Sc2HfGa5 (I4mm) was studied in GGA-PBEsol, where its lowest optical phonon at the zone centre (negative if imaginary) equals 72.88 cm⁻¹, its resistivity from phonons at 300 K (in the basal plane) equals 40.94 μΩ cm, its resistivity from phonons at 300 K (along c) equals 52.33 μΩ cm, its electron-phonon coupling constant λ equals 0.457 and its electrons' mean free path at 300 K equals 4.414 nm.
Within HSE06 hybrid DFT, hydrogen at an interstitial site neighboring a carbon atom occupying an aluminum lattice site in alpha-alumina (R-3c) (remark: C_Al–H_i(+2) may not be converged) is found to have a metastable transition level above valence band (+2/+1) of 4.56 eV and a metastable transition level below conduction band (+2/+1) of 3.54 eV.
RbMgBO3 (P213) was studied in r2SCAN meta-GGA, where its volume equals 14 Å³/atom.
Pd3Bi (I4/mmm) was studied in WC, where its density of states within about 0.2 eV of the Fermi level equals 0.430 states/eV per atom and its mean Fermi velocity equals 5.223 10⁵ m/s.
Within r2SCAN+rVV10, Hf2GeTe2 (P-3c1) is found to have a barrier to sliding of 0.34 meV/Å² and a barrier to sliding, at the harder gap if there are two of 0.34 meV/Å².
59.2SiO2·40.8CaO glass was studied in r2SCAN+rVV10 (remark: a learned potential made the glass; this method failed its lab check; its conductivities tend to be low), where its Allen-Feldman thermal conductivity (100 K) equals 0.463 W/(m K), its Allen-Feldman thermal conductivity (150 K) equals 0.619 W/(m K), its Allen-Feldman thermal conductivity (200 K) equals 0.719 W/(m K), its Allen-Feldman thermal conductivity (250 K) equals 0.787 W/(m K), its Allen-Feldman thermal conductivity (400 K) equals 0.901 W/(m K) and its Allen-Feldman thermal conductivity (500 K) equals 0.942 W/(m K).
Within r2SCAN meta-GGA, RbNa3SnO4 (I41/a) is found to have an electron density of states mass of 0.43 m_e, an effective density of conduction states at 300 K of 7e+18 per cm³, a distance to the next conduction band of 1.40 eV, a hole density of states mass of 25 m_e, an effective density of valence states at 300 K of 3.1e+21 per cm³ and a distance to the next valence band of 0.00 eV.
MnNi6Zn (P4/mmm) was studied in GGA-PBEsol, where its mean spin polarisation of a current that phonons alone scatter equals 55 %, its largest spin polarisation along any direction of a current that phonons alone scatter equals 57 %, its size of the mean spin polarisation of a current that phonons alone scatter equals 55 % and its phonon-limited resistivity at 300 K along the best direction equals 6.50 μΩ cm.
Within r2SCAN meta-GGA, Pr2Ir3Al (R-3m) is found to have a formation energy of -0.8 eV/atom.
P42/mnm NiF2(100) covered by P-3m1 BaMg2As2(0001) was studied in r2SCAN+rVV10, where its work of separation equals 0.81 J/m², its shortest distance across equals 1.95 Å and its interface dipole equals -1.59 eV.
Within r2SCAN meta-GGA, FeAsP (P21/c) (calculated at 600 K) is found to have a lattice thermal conductivity of 15 W/(m K), an isotopically pure lattice thermal conductivity of 15 W/(m K), a lattice thermal conductivity in 100 nm grains of 10 W/(m K), a lattice thermal diffusivity of 5.1 mm²/s, an isochoric heat capacity of 2.89 MJ/(m³ K) and a heat capacity weighted anharmonic linewidth percent of frequency of 0.60.
Within HSE06 hybrid DFT, the C2H5CdN3O5S (110) surface (P-1) (H-terminated, with H, H, H, O, O, CN and H beneath, from the bulk band edges) is found to have a surface electron affinity of 1.3 eV.